LAK gives braunite (Mn7SiO12) a ΔE_f of -2.32 eV/atom. Measurements on it find a formation enthalpy of -4260 kJ/mol (braunite, 298.15 K).
r²SCAN+D4 gives silver bismuth sulphide (AgBiS2) [R-3m, No. 166] a ΔE_f of -0.33 eV/atom. Measurements on AgBiS2 (phase not stated) find a formation enthalpy of -118.6 kJ/mol (298 K, EMF).
DFT (PBEsol) predicts that SrGe2Te3 [Immm, No. 71] has a ΔE_f of -0.54 eV/atom.
DFT (r2SCAN) gives the Sr-Pd-Ga compound Sr3Pd3Ga2 [Pnma, No. 62] a ΔE_f of -0.72 eV/atom.
hybrid DFT (HSE06) gives the Zr-Pd-Au compound Zr2Pd2Au [Cmcm, No. 63] (remark: doubtful: it includes the strain energy of another functional's geometry) a ΔE_f of -0.80 eV/atom.
DFT (r2SCAN) gives Hf6Ni16Ge7 [Fm-3m] a ΔE_f of -0.59 eV/atom.
AM05 gives Hf2TaGe6 [C222] (remark: doubtful: it includes the strain energy of another functional's geometry) a ΔE_f of -0.49 eV/atom.
DFT (r2SCAN) predicts that SrPt2ZnGe (strontium platinum zinc germanide) [I-4m2, No. 119] has a ΔE_f of -0.77 eV/atom.
DFT (LDA) gives CaNbVO6 (calcium niobium vanadium oxide) [P-1, No. 2] (P-1 ordering, 67% unlike pairs) (remark: doubtful: it includes the strain energy of another functional's geometry) a ΔE_f of -3.04 eV/atom.
HSEsol predicts that Mg8InTe6Se3 [P1, No. 1] has a ΔE_f of -1.03 eV/atom.
r²SCAN+rVV10 gives BaZnSe2 (barium zinc selenide) [Pnma, No. 62] a ΔE_f of -1.56 eV/atom.
DFT (r2SCAN) predicts that Gd15CuSi8O40 [P1, No. 1] has a ΔE_f of -3.42 eV/atom.
DFT (r2SCAN) predicts that MnAlSi [I4/mmm] has a ΔE_f of -0.14 eV/atom.
DFT (r2SCAN) gives Sc2Mg2Ag2AuIn [P-4m2] a ΔE_f of -0.45 eV/atom.
r²SCAN+rVV10 predicts that the Mg-Ca-Pt-Al compound MgCaPt2Al2 [P-3m1, No. 164] has a ΔE_f of -0.94 eV/atom.
r²SCAN+rVV10 gives Y4SbTe3 [I4/mmm, No. 139] a ΔE_f of -1.54 eV/atom.
DFT (r2SCAN) predicts that BaTaRuAs2 [I-4m2] has a ΔE_f of -0.78 eV/atom.
DFT (r2SCAN) predicts that ordered Cs0.5K0.5VN2 [F-43m, No. 216] (remark: doubtful: two programs disagree under PBEsol) has a ΔE_f of -0.97 eV/atom.
DFT (r2SCAN) gives Ge2N2Te [Cmc21, No. 36] a ΔE_f of 0.00 eV/atom.
DFT (LDA) predicts that V3Mo5 [P4/mmm] (remark: doubtful: it includes the strain energy of another functional's geometry) has a ΔE_f of -0.11 eV/atom.
PET-MAD-S 1.6 (machine-learned potential) predicts that Hf2ZrSeS5 [Cm, No. 8] has a ΔE_f of -1.73 eV/atom.
r²SCAN+SOC gives Ta2Cu2In [I4/mmm] (remark: doubtful: it includes the strain energy of another functional's geometry) a ΔE_f of 0.15 eV/atom.
DFT (r2SCAN) gives Ca16Mg3Sn13 [Amm2] a ΔE_f of -0.71 eV/atom.
DFT (r2SCAN) gives Tl2PdCr2S6 (thallium palladium chromium sulfide) [C2/m, No. 12] a ΔE_f of -0.69 eV/atom.
DFT (r2SCAN) predicts that Ca3ZrO5 (calcium zirconium oxide) [P21/c, No. 14] has a ΔE_f of -3.40 eV/atom.
hybrid DFT (HSE06) predicts that the Sc-La-Y-Ag compound ScLaYAg [P4mm, No. 99] (remark: doubtful: it includes the strain energy of another functional's geometry) has a ΔE_f of -0.06 eV/atom.
DFT (r2SCAN) predicts that Ni7Pt3 [Pmm2] has a ΔE_f of -0.03 eV/atom. In experiments on Pt0.3Ni0.7 (alloy, Fm-3m), the formation enthalpy is -7.811 kJ/mol (298 K, solid solution, from solid Pt and Ni).
hybrid DFT (HSE06) predicts that the Ba-Pd-Al compound BaPd2Al [P63/mmc, No. 194] (remark: doubtful: it includes the strain energy of another functional's geometry) has a ΔE_f of -0.84 eV/atom.
r²SCAN+rVV10 predicts that Ba7P3N [Cmcm, No. 63] has a ΔE_f of -1.00 eV/atom.
r²SCAN+rVV10 gives Ti2S3Te [Pmn21] a ΔE_f of -1.40 eV/atom.
DFT (r2SCAN) predicts that ScHf5N5 (scandium hafnium nitride) [C2/m, No. 12] has a ΔE_f of -1.84 eV/atom.
hybrid DFT (HSE06) gives CaMgZn2Al2 [P-3m1] (remark: doubtful: it includes the strain energy of another functional's geometry) a ΔE_f of -0.17 eV/atom.